Calculated properties

r2SCAN run on rhombohedral Sr3Th3UN8 in R-3m, #166 finished: band gap Eg neglecting spin-orbit coupling (r2SCAN) = 1.49 eV
r2SCAN run on HfPdIn5 in P4/mmm finished: imaginary part of the interband dielectric function at 0.5 eV = 79, imaginary part of the interband dielectric function at 0.75 eV = 46, imaginary part of the interband dielectric function at 1 eV = 33, imaginary part of the interband dielectric function at 1.25 eV = 27, imaginary part of the interband dielectric function at 1.5 eV = 26, imaginary part of the interband dielectric function at 2 eV = 24
TASK run on tetragonal CdIn2SnN4 in I-42m, #121 (remark: doubtful: the gap is so narrow that the bands may be inverted) finished: harmonic mean of the directional hole effective masses = 0.095 m0
r2SCAN+rVV10 run on CsCl-type BaS finished: CBM effective mass = 0.45 m0
r2SCAN run on rhombohedral Ba2Ag12Al5 in R-3m, #166 finished: hyperbolic bandwidth = 0.00 eV, interband ε2 averaged over 800–2500 nm = 56
r2SCAN run on orthorhombic Ti6Cd2Cu in Fmmm, #69, +2.25% [010] uniaxial strain finished: density of states within about 0.2 eV of the Fermi energy = 0.773 states/eV per atom
r2SCAN run on orthorhombic Ba2Ga3Ge in Pmm2, #25 (remark: metallic, and in good metals electrons carry most of the heat) finished: Pugh ratio (K/G) = 1.23, vl = 4.15 km/s, transverse sound velocity = 2.60 km/s, average sound speed v_avg = 2.86 km/s, Debye temperature (ΘD) = 279 K, minimum lattice thermal conductivity κ_min = 0.56 W m-1 K-1
PET-MAD-S 1.6 (machine-learned potential) run on monoclinic Ba3Al3CdAu4 in Cm, #8 (remark: without LO-TO splitting) finished: maximum zone-center phonon frequency (no LO-TO splitting) = 302 cm-1
r2SCAN run on cubic LiLuNiSi in F-43m, #216, fixed LiScNiSi cell finished: max. atomic spin moment ms = 0.000 μB, VRH Poisson's ratio = 0.260, polycrystalline P-wave velocity = 5.584 km/s, transverse sound velocity vt of the polycrystalline aggregate = 3.178 km/s, Debye characteristic temperature from elastic data = 446.3 K
r2SCAN run on Co8Ge in R-3 finished: largest atom-resolved magnetic moment = 1.97 μB, saturation magnetization = 1.71 T, abs(P(EF)) = 67 %, ferromagnetic stabilization energy relative to the lowest competing magnetic order = 220 meV per magnetic atom
r2SCAN run on orthorhombic La2EuRhPt2Pb3 in Amm2, #38 finished: electric field gradient (EFG) Vzz at lanthanum nuclei = -3.06 ×10²¹ V/m², ηQ(La) = 0.33, abs(CQ) for La = 15.3 MHz, position of the highest-frequency peak in the lanthanum NQR spectrum = 3.23 MHz, electric field gradient (EFG) Vzz at europium nuclei = 2.97 ×10²¹ V/m²
HSE06 run on orthorhombic WMoS4 in Amm2, #38, S 2p3/2 core level finished: BE relative to the VBM = 161.77 eV
r2SCAN+rVV10 run on orthorhombic CsLiAgCl3 in Cmcm, #63 finished: CBM effective mass = 0.44 m0
HSE06 run on monoclinic Cu2P7 in C2/m, #12, Se atom occupying a P lattice site, crystallographic position 8j, x/a = 0.12, y/b = 0.34, z/c = 0.17 finished: trap level Et − Ev (+/0) = 0.50 eV, trap depth Ec − Et (+/0) = 0.79 eV, trap level Et − Ev (0/-) = 0.91 eV, trap depth Ec − Et (0/-) = 0.37 eV
r2SCAN+U run on SrMn3O6 in Cc finished: Psp = 50.6 μC cm⁻², upper bound on the polarization switching barrier = 49.2 meV/atom
r2SCAN+rVV10 run on orthorhombic YbYSe3 in Cmcm, #63 finished: electric field gradient (EFG) Vzz at yttrium nuclei = -5.40 ×10²¹ V/m², ηQ(Y) = 0.98